Formula	Symmetry	System	Functional	Remark	Result
AuAg	R-3m, rhombohedral	-	HSE06	-	density of states within about 0.2 eV of the Fermi energy 0.236 states/eV per atom; average Fermi velocity 15.58 10⁵ m/s
BaAgNbS4	P21/m, monoclinic	negative charge carriers (e⁻)	r2SCAN + SOC	-	S (900 K, doping 1e+18 cm⁻³) -812 μV/K; S (900 K, doping 1e+19 cm⁻³) -614 μV/K; S (900 K, doping 1e+20 cm⁻³) -416 μV/K; S (900 K, doping 1e+21 cm⁻³) -218 μV/K
Cs2CuMnCl6	P4/nmm, tetragonal	-	r2SCAN+U+rVV10	-	specific heat c_v at 298 K 0.401 J g⁻¹ K⁻¹
BaSrW2O8	I-4	-	PBEsol	-	⟨ε_∞⟩ 3.585; mean long-wavelength refractive index 1.893; optical anisotropy Δn (n_e − n_o) 0.007
In2AlP2As	I-4m2, tetragonal	-	PET-OMat-S (machine-learned potential)	-	stiffness matrix element C44 42.45 GPa; ν_H 0.275; theoretical Vickers hardness (H_v, empirical model) 4.948 GPa; longitudinal wave velocity of the polycrystalline aggregate 4.957 km s⁻¹; polycrystalline transverse sound velocity 2.760 km s⁻¹; θ_D from elastic constants 311.6 K
CaMgZnF6	P-31c, trigonal	-	HSE06	-	calculated minimum direct band gap 8.11 eV; calculated band-gap energy (incl. SOC) 8.08 eV
CsBa2Br5	P21/c	-	r2SCAN+rVV10	-	maximum phonon frequency 159 cm^-1; highest LO phonon frequency at Γ 159 cm^-1; ⟨ω_ph⟩ 83 cm^-1; Debye characteristic temperature from the first moment of the phonon spectrum 158 K; widest phononic band gap 0 cm^-1; zero-point energy 15.4 meV/atom
LaBS3	Pna21, orthorhombic	-	r²SCAN	-	formation energy relative to the convex hull 0.0 meV/atom; atomisation energy per atom 5.35 eV/atom; density 3.84 g/cm3
Na2YSbSe4	P2/m, monoclinic	-	DD-r2SCANH	-	calculated E_g^dir 2.225 eV
AgSc2Au	Fm-3m	-	PET-OMAD-S (machine-learned potential)	-	formation energy from the elements -0.58 eV/atom
Sr2BiVO6	Cmc21, orthorhombic	negative charge carriers (e⁻)	r2SCAN + SOC	-	S (300 K, doping 1e+18 cm⁻³) -611 μV/K; S (300 K, doping 1e+19 cm⁻³) -413 μV/K; S (300 K, doping 1e+20 cm⁻³) -216 μV/K; S (300 K, doping 1e+21 cm⁻³) -31 μV/K
HoZnAsO	P4/nmm, tetragonal	-	HSE06	4f levels left out	calculated minimum direct band gap 1.76 eV